Compound & Space group & Theory & Result \\
\hline
Cu2NiGe & I4/mmm & r²SCAN & closest Cu–Cu contact distance 2.48 angstrom; d_NN(Ni–Ge) 2.48 angstrom \\
Sc₂TiCo₅Si₂ & P4/mbm & r²SCAN & d_NN(Co–Si) 2.26 angstrom; d_NN(Ti–Co) 2.55 angstrom; d_NN(Sc–Si) 2.64 angstrom \\
ZrPtGa & P6̄2c & r²SCAN & d_NN(Pt–Ga) 2.61 angstrom; d_NN(Zr–Pt) 2.79 angstrom \\
Y₂Pd & Pnma & r²SCAN & d_NN(Y–Pd) 2.79 angstrom \\
Y2Pd3AgGe4 & P-4m2 & r²SCAN & d_NN(Pd–Ge) 2.41 angstrom; d_NN(Ag–Ge) 2.58 angstrom; d_NN(Y–Ge) 3.19 angstrom \\
Sr₂Au₃Sn & Pmm2 & r²SCAN & d_NN(Au–Sn) 2.71 angstrom; closest Au–Au contact distance 2.81 angstrom; d_NN(Sr–Au) 3.28 angstrom \\
Na₂PdPtIn₄ & Amm2 & r²SCAN & d_NN(Pd–In) 2.77 angstrom; d_NN(Pt–In) 2.77 angstrom; d_NN(Na–Pd) 2.93 angstrom; d_NN(Na–Pt) 2.94 angstrom \\
Nb₂W₈Mo & C2/m & r²SCAN & closest W–W contact distance 2.72 angstrom; d_NN(W–Mo) 2.73 angstrom; d_NN(Nb–W) 2.76 angstrom \\
La₂NiGa₃ & Fmmm & r²SCAN & d_NN(Ni–Ga) 2.41 angstrom; d_NN(La–Ni) 3.19 angstrom; d_NN(La–Ga) 3.22 angstrom \\
tavorite-type LiAl(PO₄)F & - & r²SCAN & d_NN(P–O) 1.53 angstrom; d_NN(Al–F) 1.84 angstrom; d_NN(Li–F) 1.93 angstrom \\
Y2FeIn3 & P63/mmc & r²SCAN & d_NN(Fe–In) 2.84 angstrom; d_NN(Y–In) 3.28 angstrom \\
Rh₆PdPt & P4/mmm & r²SCAN & d_NN(Rh–Pt) 2.70 angstrom; closest Rh–Rh contact distance 2.70 angstrom; d_NN(Rh–Pd) 2.71 angstrom \\
KSiBO4 & P31c & r²SCAN & d_NN(B–O) 1.47 angstrom; d_NN(Si–O) 1.61 angstrom; d_NN(K–O) 2.73 angstrom \\
pyrochlore gadolinium iridate & - & r²SCAN & d_NN(Ir–O) 2.01 angstrom; d_NN(Gd–O) 2.22 angstrom \\
Ag₃Hg₂In₃Te₈ & P4̄ & r2SCAN+rVV10 & d_NN(Ag–Te) 2.77 angstrom; d_NN(In–Te) 2.80 angstrom; d_NN(Hg–Te) 2.82 angstrom \\
GeSeBr & C2/m & r2SCAN+rVV10 & d_NN(Ge–Br) 2.31 angstrom; d_NN(Ge–Se) 2.37 angstrom \\
YNbB₄ & P6/mmm & r²SCAN & closest B–B contact distance 1.82 angstrom; d_NN(Nb–B) 2.46 angstrom; d_NN(Y–B) 2.69 angstrom \\
LuVO₃ perovskite & - & r2SCAN+U & d_NN(V–O) 1.97 angstrom; d_NN(Lu–O) 2.18 angstrom \\
Rb₂IrTe₃O₁₂ & C2/m & r²SCAN & d_NN(Te–O) 1.89 angstrom; d_NN(Ir–O) 1.96 angstrom; d_NN(Rb–O) 2.99 angstrom \\
Na2NpO4 & Pbam & r2SCAN+U & d_NN(Np–O) 1.89 angstrom; d_NN(Na–O) 2.34 angstrom \\
KAg2MoCl8 & P-1 & r2SCAN+U+rVV10 & d_NN(Mo–Cl) 2.36 angstrom; d_NN(Ag–Cl) 2.52 angstrom; d_NN(K–Cl) 3.06 angstrom \\
Co₂Se & Cmcm & r2SCAN+rVV10 & closest Co–Co contact distance 2.33 angstrom; d_NN(Co–Se) 2.35 angstrom \\
potassium copper phosphate & Pbca & r2SCAN+U & d_NN(P–O) 1.50 angstrom; d_NN(Cu–O) 1.92 angstrom; d_NN(K–O) 2.63 angstrom \\
V₂Mn₄Ga₃ & P3̄m1 & r²SCAN & d_NN(Mn–Ga) 2.54 angstrom; d_NN(V–Mn) 2.59 angstrom \\
La₂AsP & R3̄m & r2SCAN+rVV10 & d_NN(La–P) 3.04 angstrom; d_NN(La–As) 3.08 angstrom \\
Mg₂Zr₃TaN₆ & C2/m & r²SCAN & d_NN(Ta–N) 2.18 angstrom; d_NN(Mg–N) 2.22 angstrom; d_NN(Zr–N) 2.26 angstrom \\
Tl2PtBr2Cl4 & I4/mmm & r2SCAN+rVV10 & d_NN(Pt–Cl) 2.33 angstrom; d_NN(Pt–Br) 2.47 angstrom; d_NN(Tl–Br) 3.48 angstrom \\
Y₈ZnAl₂ & C2/m & r²SCAN & d_NN(Y–Zn) 2.96 angstrom; d_NN(Y–Al) 3.08 angstrom \\
C₅H₉NO & P2₁/c & r2SCAN+rVV10 & d_NN(C–H) 1.09 angstrom; d_NN(C–O) 1.23 angstrom; d_NN(C–N) 1.35 angstrom \\
YPu₂Br₆ & C2/m & r2SCAN+rVV10 & d_NN(Y–Br) 2.82 angstrom; d_NN(Pu–Br) 2.95 angstrom \\
LaMnAl₃ & Pm3̄m & r²SCAN & d_NN(Mn–Al) 2.33 angstrom; d_NN(La–Al) 3.29 angstrom \\
Y₆HfS₈ & Fm3̄m & r²SCAN & d_NN(Hf–S) 2.65 angstrom; d_NN(Y–S) 2.74 angstrom \\